Computed values

Crystal  Space group  Method  Remark  Result
Ba2GaSbO  P21/m  r2SCAN+SOC  The undoped crystal's own electrons and holes change the coefficient by 10 μV/K or more up to 10¹⁹ per cm³ at 600 K and up to 10²⁰ at 900 K, and the second set's often at heavier doping and lower temperature too. Those values, of which some even have their sign reversed, hang on the gap, and on giving electrons and holes the same relaxation time. r2SCAN usually makes a gap too narrow. HSE06 gives these bands a gap of 0.51 eV  600 K thermoelectric power (TEP) without doping -128 uV/K; 900 K thermoelectric power (TEP) without doping -96 uV/K
BaP3  C2/m  r2SCAN+SOC  The undoped crystal's own electrons and holes change the coefficient by 10 μV/K or more up to 10¹⁸ per cm³ at 600 K and up to 10¹⁹ at 900 K, and the second set's often at heavier doping and lower temperature too. Those values, of which some even have their sign reversed, hang on the gap, and on giving electrons and holes the same relaxation time. r2SCAN usually makes a gap too narrow. HSE06 gives these bands a gap of 1.16 eV  intrinsic Seebeck coefficient along the direction of highest electrical conductivity at 600 K -289 uV/K; intrinsic Seebeck coefficient along the direction of highest electrical conductivity at 900 K -268 uV/K; Seebeck coefficient α without doping (second most conductive axis, T = 600 K) -375 uV/K; Seebeck coefficient α without doping (second most conductive axis, T = 900 K) -265 uV/K; Seebeck coefficient S of the undoped material at 600 K along the principal axis of lowest conductivity -271 uV/K; Seebeck coefficient S of the undoped material at 900 K along the principal axis of lowest conductivity -196 uV/K
Sb2TeSe2  R-3m  HSE06+SOC  -  a-axis Seebeck coefficient αa (undoped, T = 300 K) -321 uV/K
IrSbS4  C2/m  HSE06+SOC  -  intrinsic Seebeck coefficient along the direction of highest electrical conductivity at 900 K 76 uV/K; Seebeck coefficient α without doping (second most conductive axis, T = 900 K) -45 uV/K; Seebeck coefficient S of the undoped material at 900 K along the principal axis of lowest conductivity 232 uV/K